DFT results

## Mg-Ni-Sn compound MgNi<sub>3</sub>Sn<sub>3</sub> (#148)
DFT (r2SCAN) results
closest Ni–Sn contact distance: 2.51 Å
closest Mg–Ni contact distance: 2.59 Å

## Y<sub>3</sub>GeTe<sub>2</sub> (#15)
r²SCAN+rVV10 results
closest Y–Ge contact distance: 2.88 Å
closest Y–Te contact distance: 3.04 Å

## sodium indium actinium fluoride (Na<sub>2</sub>InAcF<sub>8</sub>) (#10)
DFT (r2SCAN) results
closest In–F contact distance: 2.11 Å
closest Na–F contact distance: 2.32 Å
closest Ac–F contact distance: 2.43 Å

## Ba2Pt6InAl (R-3m)
DFT (r2SCAN) results
closest Pt–Al contact distance: 2.46 Å
closest Pt–In contact distance: 2.69 Å
closest Ba–Pt contact distance: 3.25 Å

## K3Np2O5F2 (Cmcm)
r²SCAN+U results
closest Np–O contact distance: 2.09 Å
closest Np–F contact distance: 2.33 Å
closest K–F contact distance: 2.58 Å
closest K–O contact distance: 2.90 Å

## C3H7NO (P-1)
r²SCAN+rVV10 results
closest C–H contact distance: 1.09 Å
closest C–O contact distance: 1.23 Å
closest C–N contact distance: 1.34 Å

## Zr-Co-Au compound Zr<sub>4</sub>CoAu (#123)
DFT (r2SCAN) results
closest Zr–Co contact distance: 2.80 Å
closest Zr–Au contact distance: 2.99 Å

## GaGe<sub>2</sub>Bi (#122)
r²SCAN+rVV10 results
closest Ga–Ge contact distance: 2.47 Å
closest Ge–Bi contact distance: 2.75 Å

## palladium copper antimonide (Pd<sub>4</sub>Cu<sub>3</sub>Sb<sub>2</sub>) (#12)
DFT (r2SCAN) results
closest Cu–Cu contact distance: 2.51 Å
closest Pd–Cu contact distance: 2.68 Å
closest Cu–Sb contact distance: 2.70 Å
closest Pd–Sb contact distance: 2.70 Å

## C<sub>6</sub>H<sub>14</sub>Cl<sub>4</sub>N<sub>4</sub> (#58)
r²SCAN+rVV10 results
closest H–N contact distance: 1.04 Å
closest C–H contact distance: 1.08 Å
closest C–C contact distance: 1.38 Å
closest H–Cl contact distance: 2.01 Å

## Cu3AsS4 (Pmn21)
DFT (r2SCAN) results
closest As–S contact distance: 2.24 Å
closest Cu–S contact distance: 2.27 Å

## strontium antimonide (Sr<sub>5</sub>Sb<sub>4</sub>) (#64)
r²SCAN+rVV10 results
closest Sb–Sb contact distance: 2.89 Å
closest Sr–Sb contact distance: 3.31 Å

## 1T-IrTe<sub>2</sub>
r²SCAN+rVV10 results
closest Ir–Te contact distance: 2.65 Å

## cesium lead oxide (Cs<sub>4</sub>PbO<sub>4</sub>) (#14)
r²SCAN+rVV10 results
closest Pb–O contact distance: 2.07 Å
closest Cs–O contact distance: 2.80 Å

## (Cl3)(AsF6) (P21/c)
r²SCAN+rVV10 results
closest As–F contact distance: 1.72 Å
closest Cl–Cl contact distance: 2.00 Å

## Mn-Co-Ni compound Mn<sub>4</sub>Co<sub>3</sub>Ni (#139)
DFT (r2SCAN) results
closest Mn–Co contact distance: 2.47 Å
closest Mn–Ni contact distance: 2.49 Å

## lithium dysprosium yttrium sulfide (Li<sub>2</sub>DyYS<sub>4</sub>) (#10)
DFT (r2SCAN) results
closest Dy–S contact distance: 2.73 Å
closest Li–S contact distance: 2.73 Å
closest Y–S contact distance: 2.73 Å

## Mo-Rh-Ga compound MoRh<sub>6</sub>Ga (#123)
DFT (r2SCAN) results
closest Rh–Rh contact distance: 2.67 Å
closest Mo–Rh contact distance: 2.68 Å
closest Rh–Ga contact distance: 2.70 Å

## strontium aluminum plutonium oxide (SrAlPuO<sub>6</sub>) (#163)
r²SCAN+U results
closest Al–O contact distance: 1.92 Å
closest Pu–O contact distance: 2.00 Å
closest Sr–O contact distance: 2.52 Å

## Y-Ni-In compound Y<sub>2</sub>Ni<sub>2</sub>In (#65)
DFT (r2SCAN) results
closest Ni–Ni contact distance: 2.39 Å
closest Y–Ni contact distance: 2.82 Å
closest Ni–In contact distance: 2.85 Å

## BaCuIn2Ge (I4mm)
DFT (r2SCAN) results
closest Cu–Ge contact distance: 2.48 Å
closest Cu–In contact distance: 2.71 Å
closest Ba–Ge contact distance: 3.42 Å

## Te<sub>4</sub>O<sub>9</sub> (#148)
r²SCAN+rVV10 results
closest Te–O contact distance: 1.90 Å

## cesium protactinium tungsten oxide (Cs<sub>2</sub>PaW<sub>3</sub>O<sub>12</sub>) (#166)
DFT (r2SCAN) results
closest W–O contact distance: 1.92 Å
closest Pa–O contact distance: 2.18 Å
closest Cs–O contact distance: 3.30 Å

## Zr<sub>2</sub>Te<sub>4</sub>O<sub>11</sub>Br<sub>2</sub> (#2)
r²SCAN+rVV10 results
closest Te–O contact distance: 1.83 Å
closest Zr–O contact distance: 2.01 Å
closest Te–Br contact distance: 3.00 Å

## zirconium carbide (Zr<sub>8</sub>C<sub>5</sub>) (#212)
DFT (r2SCAN) results
closest Zr–C contact distance: 2.27 Å

## ScW2Mn9 (C2)
DFT (r2SCAN) results
closest Mn–Mn contact distance: 2.38 Å
closest W–Mn contact distance: 2.77 Å
closest Sc–Mn contact distance: 2.79 Å

## europium iridium oxide (Eu<sub>2</sub>Ir<sub>2</sub>O<sub>7</sub>) (#227)
DFT (r2SCAN) results
closest Ir–O contact distance: 2.00 Å
closest Eu–O contact distance: 2.23 Å

## LaFeAl3 (Pm-3m)
DFT (r2SCAN) results
closest Fe–Al contact distance: 2.29 Å
closest La–Al contact distance: 3.24 Å

## double perovskite Sr<sub>2</sub>HoRuO<sub>6</sub>
DFT (r2SCAN) results
closest Ru–O contact distance: 1.96 Å
closest Ho–O contact distance: 2.20 Å
closest Sr–O contact distance: 2.53 Å

## La3PdSi2 (Pnma)
DFT (r2SCAN) results
closest Pd–Si contact distance: 2.63 Å
closest La–Pd contact distance: 3.05 Å

## YPt2Al3 (C2/m)
DFT (r2SCAN) results
closest Pt–Al contact distance: 2.43 Å
closest Y–Pt contact distance: 3.13 Å
closest Y–Al contact distance: 3.17 Å

## LiSiBO<sub>4</sub> (#82)
DFT (r2SCAN) results
closest B–O contact distance: 1.47 Å
closest Si–O contact distance: 1.63 Å
closest Li–O contact distance: 2.02 Å